DFT results

compound & symmetry & system & theory & remark & result \\
\hline
orthorhombic-I hafnia & - & F$_{O}$, site 8c at 0.13 0.71 0.37, in the growth that favours it most & r2SCAN with HSE06 band edges & - & formation energy in the +1 charge state with the Fermi level at the valence band maximum -4.50 eV; formation energy in the -1 charge state with the Fermi level at the valence band maximum 6.71 eV \\
orthorhombic Ca$_{2}$MnAlO$_{5}$ & Ima2 & - & HSE06 & - & calculated bandgap 0.4 eV \\
triclinic C$_{6}$H$_{5}$O$_{4}$N$_{3}$ & P$\bar{1}$ & - & r2SCAN+rVV10 & - & magnetization M 0.0 μB per atom \\
C16H18Cl2N4 & P-1 & - & r2SCAN+rVV10 & - & average C Bader charge 0.28 e; average H Bader charge 0.04 e; average N Bader charge -1.19 e; average Cl Bader charge -0.24 e \\
Tl2PbNp3O12 & R-3m & - & r2SCAN & - & Fermi-level density of states g(E$_{F}$) in the presence of SOC 0.53 per eV per atom \\
tetragonal Er$_{4}$Co$_{3}$Ga$_{16}$ & P4/mmm & - & r2SCAN & - & N_5d(E$_{F}$) of Er in states/(eV·Er atom) 0.18; N_3d(E$_{F}$) of Co in states/(eV·Co atom) 0.32; N_4s(E$_{F}$) of Ga in states/(eV·Ga atom) 0.019; N_4p(E$_{F}$) of Ga in states/(eV·Ga atom) 0.11 \\
c-silicon(311) slab & - & 13.1 Å film, hydrogen-capped & LDA & - & surface electron affinity (EA) 4.0 eV \\
tetragonal AuIn$_{4}$AlTe$_{8}$ & P$\bar{4}$2m & - & PET-OMAD-S (machine-learned potential) & - & wavenumber of the lowest-lying optical phonon at the Brillouin zone centre (negative if imaginary) 23.70 cm^-1; lattice thermal conductivity at 300 K, averaged over x, y and z 0.717 W/m-K; in-plane (⊥ c) lattice thermal conductivity at 300 K 0.863 W/m-K; phonon thermal conductivity along the c-axis at 300 K 0.425 W/m-K; κ$_{l}$,avg (300 K, no isotope scattering) 0.721 W/m-K \\
YSn3As4 & Pm-3m & - & PET-OMAD-S (machine-learned potential) & - & bulk elastic modulus 71 GPa \\
triclinic Sc(NH$_{3}$)Br$_{3}$ & P$\bar{1}$ & - & r2SCAN+rVV10 & - & dE_g/dP -173 meV/GPa; calculated volumetric deformation potential of the energy gap 2.36 eV; calculated dE_g^dir/d ln V 2.23 eV; bulk modulus (K) 13.7 GPa \\
amorphous Al$_{0.58}$La$_{0.36}$B$_{0.06}$O$_{0.766}$N$_{0.49}$ & - & - & r2SCAN+rVV10 & a learned potential made the glass & mass density (ρ) 4.565 g/cc; Young's modulus 106.918 GPa; avg. CN of cations 4.873; average bond length d$_{avg}$ 2.155 angstrom; formation energy per atom (E$_{form}$) -2.560 eV/atom \\
tetragonal silicon disulfide & - & n-type carriers & HSE06 + spin-orbit coupling & - & thermopower at 300 K for a doping level of 1e+18 cm⁻³ -413 μV K⁻¹; thermopower at 300 K for a doping level of 1e+19 cm⁻³ -223 μV K⁻¹; thermopower at 300 K for a doping level of 1e+20 cm⁻³ -104 μV K⁻¹; thermopower at 300 K for a doping level of 1e+21 cm⁻³ -48 μV K⁻¹ \\
orthorhombic PbBi$_{2}$Nb$_{2}$O$_{9}$ (lead bismuth niobate) & Cmc2$_{1}$ & - & r2SCAN & - & strongest IR peak position 552 cm^-1; maximum IR mode intensity 2948 km/mol; total infrared absorption intensity 23441 km/mol; highest polar LO phonon frequency 883 cm^-1 \\
C28H30MnN6O8S2 & P-1 & - & r2SCAN+rVV10 & - & calculated smallest direct gap 0.13 eV \\
monoclinic CsKCoBr$_{4}$ & P2$_{1}$/m & - & r2SCAN+U+rVV10 & - & d$_{NN}$(Co–Br) 2.39 angstrom; d$_{NN}$(K–Br) 3.27 angstrom; d$_{NN}$(Cs–Br) 3.53 angstrom \\
monoclinic SrLaMnTaO$_{6}$ & Pc & - & r2SCAN+U & - & energy above the hull (EAH) 0.0 meV atom⁻¹; calculated density 6.99 g/cc; energy of formation including the spin-orbit interaction -3.269 eV/atom \\
Hf2Ru3In & P4/mmm & - & r2SCAN & - & ΔH$_{f}$ -0.6 eV/atom \\
Sn2GeSi2 & R-3m & -0.8% biaxial strain in the (0001) plane & PBEsol & without LO-TO splitting & highest optical phonon frequency at Γ 403 cm^-1 \\
K(100) on a GaP(100) substrate, coincidence cell 2 & - & - & r2SCAN+rVV10 with HSE06 band edges & this method failed a lab check: a barrier's change between two metals on one substrate & Schottky barrier height for electrons 1.03 eV; Schottky barrier height for holes 1.18 eV \\
triclinic CdGaAlTeS$_{3}$ & P1 & - & r2SCAN+rVV10 & - & energy above the hull (EAH) 51 meV atom⁻¹; cohesive energy (E$_{coh}$) 3.68 eV/atom; calculated density 4.13 g/cc; energy of formation including the spin-orbit interaction -0.844 eV/atom \\
amorphous 41.4HfO$_{2}$·40.2TiO$_{2}$·18.3Sc$_{2}$O$_{3}$ & - & - & r2SCAN+rVV10 & a learned potential made the glass & Cahill-Pohl minimum thermal conductivity at 300 K 1.1 W/m-K; high-temperature limit of the Cahill-Pohl minimum thermal conductivity 1.2 W/m-K; speed of sound (longitudinal) 5.64 km s⁻¹; shear-wave velocity V$_{S}$ 2.90 km s⁻¹ \\
tetragonal ZrTaGa & P4/nmm & - & SevenNet-l3i5 (machine-learned potential) & - & V/N 19 A^3/atom \\
Nb4V3Mn11 & P-3m1 & (20-21) surface & r2SCAN & - & E$_{surf}$ 2.3 J/m2 \\
orthorhombic Zr$_{2}$AlSe & Cmcm & - & r2SCAN & - & L* 73; CIE 1976 a* coordinate 1; CIELAB yellow-blue coordinate b* 5; chroma in the CIE L*a*b* colour space 5 \\
antifluorite Li2S & Fm-3m & - & r2SCAN, without spin-orbit coupling, over all directions & - & electron band mass 0.40 mₑ \\
triclinic C$_{9}$H$_{11}$FN$_{6}$O$_{2}$ & P$\bar{1}$ & - & HSE06 & - & calculated smallest direct gap 4.23 eV; calculated fundamental gap including spin–orbit effects 4.23 eV \\
orthorhombic Pd$_{4}$Pt$_{5}$ & Immm & - & r2SCAN & - & average Pd Bader charge 0.09 e; average Pt Bader charge -0.07 e \\
rhombohedral BaTiF$_{6}$ (barium hexafluorotitanate) & R$\bar{3}$m & Ta$_{Ti}$, in the growth that favours it most & r2SCAN with HSE06 band edges & further charges may be stable; Its formation energy is below zero at every Fermi level, so either the crystal takes up this defect in bulk, or a competing phase that would limit it isn't listed & formation energy in the +1 charge state with the Fermi level at the valence band maximum -5.26 eV \\
tetragonal BaAg$_{2}$S$_{2}$ & I4$_{1}$/amd & - & HSE06 & - & calculated smallest direct gap 3.15 eV; calculated fundamental gap including spin–orbit effects 3.04 eV \\
orthorhombic Fe$_{6}$AlSi$_{5}$ & Immm & - & r2SCAN & - & stiffness coefficient c$_{44}$ 160 GPa; stiffness coefficient c$_{55}$ 178 GPa; stiffness coefficient c$_{66}$ 159 GPa \\
trigonal CsHgBr$_{3}$ & P3$_{1}$21 & - & r2SCAN+rVV10 & - & shear elastic modulus 4.3 GPa; Young's modulus 11.8 GPa; Poisson ratio 0.37; calculated density 5.30 g/cc; bulk modulus (K) 15.2 GPa; universal anisotropy index A^U 2.9 \\
tetragonal AgCuCdSiS$_{4}$ & I$\bar{4}$ & - & r2SCAN with HSE06 band edges & only lower bounds & p-type doping limit above the VBM 0.49 eV; depth of the n-type pinning level below E$_{C}$ 0.93 eV \\